Simulation summary

compound & symmetry & theory & result \\
\hline
tetragonal vanadium monoxide & I-4m2, #119 & PBEsol & conventional cell volume 44.84 Å³; number of atoms in the cell 4 \\
AgAl2AsSe2 & I-4m2 & r2SCAN & unit cell volume (Z = 2) 288.7 Å³ \\
HfSc3Zn2Al6 & R3m & PBEsol & cell volume (hexagonal axes) 616.4 Å³; number of formula units Z 3 \\
orthorhombic Co-Pb compound CoPb$_2$ & Fddd, #70 & PET-OMat-S (machine-learned potential) & unit cell volume (48 atoms) 1050 Å³ \\
ScPt6Cu & P4/mmm & PET-OMat-S (machine-learned potential) & volume of the conventional unit cell (Z = 1) 123.2 Å³ \\
zincblende zinc oxide & - & AM05 & volume of the conventional unit cell (8 atoms) 94.77 Å³; volume per atom 11.85 Å³ \\
Ti3Mg & Pm-3m & MACE-MPA-0 (machine-learned potential) & unit cell volume (Z = 1) 71.53 Å³ \\
cubic potassium fluoride & Fm-3m, #225 & SCAN & unit cell volume (Z = 4) 148.5 Å³; volume per atom 18.56 Å³ \\
orthorhombic Sr-In-Al compound SrIn$_2$Al$_2$ & Imm2, #44 & LAK & unit cell volume (Z = 2) 262.4 Å³ \\
PtNi & P-3m1 & PBEsol & cell volume V 52.37 Å³; number of atoms in the cell 4 \\
monoclinic Mn-Fe-Co-Ni compound Mn$_6$Fe$_6$Co$_2$Ni & Cm, #8 & PBEsol & conventional cell volume 302.6 Å³; number of atoms in the cell 30; volume per atom 10.09 Å³ \\
monoclinic CdHgSe$_2$ (cadmium mercury selenide) & Cm, #8 & Stillinger-Weber (force field) & volume of the unit cell 669.9 Å³; number of formula units Z 6 \\